La2FeIr2 (Cmce); r2SCAN meta-GGA; conventional cell volume (Z = 4) 435.2 Å³; volume per atom 21.76 Å³
tetragonal CdZn2Te3 (I-4m2); DFT (PBE); conventional cell volume 379.9 Å³; number of formula units Z 2; volume per atom 31.66 Å³
W3MoO12 (Pmm2); PET-OMAD-S (machine-learned potential); conventional cell volume (16 atoms) 222.8 Å³
LiLa3Al6Th4Si6O10 (R3m); r2SCAN meta-GGA; conventional cell volume (hexagonal axes) 1602 Å³; number of formula units Z 3
orthorhombic BiAlS3 (Ama2); HSE06+D3; conventional cell volume 486.6 Å³; number of atoms in the cell 20
CdI2-type titanium(II) chloride; PBE+D3; conventional cell volume (3 atoms) 57.45 Å³; volume per atom 19.15 Å³
rhombohedral In2Ga2AlN5 (R3m); HSE06 hybrid DFT; conventional cell volume (hexagonal axes) 382.9 Å³; number of atoms in the cell 30; volume per atom 12.76 Å³
tetragonal indium metal (I4/mmm); MACE-MPA-0 (machine-learned potential) (remark: doubtful); conventional cell volume (2 atoms) 54.44 Å³
Rb2AgRuBr6 (C2/m); r²SCAN+rVV10; conventional cell volume 607.8 Å³; number of formula units Z 2
rhombohedral Ni3Pt4 (R3); r2SCAN meta-GGA; conventional cell volume (hexagonal axes, Z = 3) 285.2 Å³
orthorhombic LiZnAuS2 (Pccm); r²SCAN+rVV10; conventional cell volume 213.6 Å³; number of formula units Z 2; volume per atom 21.36 Å³
Ba8V7O22 (R-3m); r2SCAN meta-GGA; conventional cell volume (hexagonal axes) 1661 Å³; number of formula units Z 3
wurtzite gallium mononitride; rSCAN; conventional cell volume 46.75 Å³; number of atoms in the cell 4
hexagonal TlScS2 (P63/mmc); r2SCAN meta-GGA; conventional cell volume 187.8 Å³; number of atoms in the cell 8
Pt3AuBi8 (R-3); r2SCAN meta-GGA; conventional cell volume (hexagonal axes) 954.6 Å³; number of atoms in the cell 36
orthorhombic ZrFe2CP (Cmcm); r2SCAN meta-GGA; conventional cell volume 242.2 Å³; number of atoms in the cell 20; volume per atom 12.11 Å³
trigonal MgZn2O3 (P31m); DFT (PBEsol); conventional cell volume 142.3 Å³; number of formula units Z 2; volume per atom 11.86 Å³
rhombohedral Sc2GaAlO6 (R3); r2SCAN meta-GGA; conventional cell volume (hexagonal axes) 311.7 Å³; number of formula units Z 3; volume per atom 10.39 Å³
tetragonal PbGe3 (P-4m2); PET-OMat-S (machine-learned potential); conventional cell volume (Z = 1) 114.2 Å³; volume per atom 28.54 Å³
trigonal BeCd5S4Te2 (P3m1); r2SCAN meta-GGA; conventional cell volume 317.9 Å³; number of formula units Z 1; volume per atom 26.49 Å³
hexagonal PdNiP (P-62m); DFT (PBE); conventional cell volume 115.0 Å³; number of formula units Z 3
RhF3 (R-3c); r2SCAN meta-GGA; conventional cell volume (hexagonal axes) 281.0 Å³; number of atoms in the cell 24
rhombohedral Nb3W3Ga2 (R32); DFT (PBEsol); conventional cell volume (hexagonal axes) 382.2 Å³; number of atoms in the cell 24
Y2PN (P4/mmm); PET-OMat-S (machine-learned potential); conventional cell volume 76.32 Å³; number of formula units Z 1
Sr4AgAu3Bi4 (P-43m); BLYP; conventional cell volume 401.2 Å³; number of formula units Z 1
Nb2Mo3Al (R-3m); vdW-DF3-opt2; conventional cell volume (hexagonal axes, 18 atoms) 297.6 Å³
orthorhombic TiNbPt2 (Cmmm); r2SCAN meta-GGA; conventional cell volume (8 atoms) 126.2 Å³
hexagonal Mg5In (P-62m); PET-OMAD-S (machine-learned potential); conventional cell volume (6 atoms) 133.4 Å³
monoclinic CoNi3SiGe3 (Pm); DFT (PBEsol); conventional cell volume (Z = 1) 101.4 Å³
rhombohedral Ba2Ir3Ag (R-3m); r2SCAN meta-GGA; conventional cell volume (hexagonal axes) 383.2 Å³; number of formula units Z 3
Rh3AuZn2 (P4/mmm); r²SCAN+SOC; conventional cell volume (Z = 1) 84.60 Å³
V6SiSb (Pm-3); r2SCAN meta-GGA; conventional cell volume (8 atoms) 110.6 Å³